Compound; Space group; Theory; Unit-cell volume [Å³]; Number of formula units Z
Sr-Y-Mg compound SrY2Mg; P4mm; r2SCAN meta-GGA; 140.6; 1